First-principles data

[vdW-DF3-opt2] La4S2Br3 in P-3m1: D_calc = 5.60 g/cc, E_hull (compound itself excluded from the hull) = 14 meV per atom, electronic density of states at the Fermi level N(EF) = 0.55 per eV per atom
[r²SCAN+rVV10] Si32.9Y4.8Al2.4O26.3N33.5 glass (remark: a learned potential made the glass): material density = 3.228 g/cc, elastic modulus = 165.133 GPa, mean coordination of the cations = 4.269, average bond length d_avg = 1.824 Å, formation energy relative to the pure elements = -1.950 eV/atom
[r²SCAN+U] VMoO5 in Pnma: D_calc = 3.66 g/cc, E_hull (compound itself excluded from the hull) = 48 meV per atom
[r2SCAN meta-GGA] Li3La3Bi4 in I-43d: D_calc = 7.83 g/cc, E_hull (compound itself excluded from the hull) = 174 meV per atom, cohesive energy Ec = 3.45 eV/atom